Calculated properties

According to r2SCAN+U, ordered Ba0.25Sr0.75MnO3 in P-6m2 has a phonon mean free path at 50% cumulative lattice thermal conductivity at 300 K (BTE, r2SCAN+U) of 4.1 nm and a four-phonon scattering fraction for heat-carrying modes at 300 K from the Boltzmann transport equation with r2SCAN+U of 18.2 %.
At the r2SCAN+U level, farringtonite-type Co3(PO4)2 in P21/c shows a phonon mean free path at 50% cumulative lattice thermal conductivity at 300 K (BTE, r2SCAN+U) of 17.9 nm and a four-phonon scattering fraction for heat-carrying modes at 300 K from the Boltzmann transport equation with r2SCAN+U of 11.0 %.
According to r2SCAN+U, LaNiO2(O2) in P-1 has a phonon mean free path at 50% cumulative lattice thermal conductivity at 300 K (BTE, r2SCAN+U) of 19.7 nm, a four-phonon scattering fraction for heat-carrying modes at 300 K from the Boltzmann transport equation with r2SCAN+U of 6.9 % and a ratio of polycrystalline (50 nm grains) to single-crystal lattice thermal conductivity at 300 K in r2SCAN+U of 63 %.
At the r2SCAN+U level, BaMn2(PO4)2 in R-3 shows a phonon mean free path at 50% cumulative lattice thermal conductivity at 300 K (BTE, r2SCAN+U) of 9.0 nm and a four-phonon scattering fraction for heat-carrying modes at 300 K from the Boltzmann transport equation with r2SCAN+U of 11.8 %.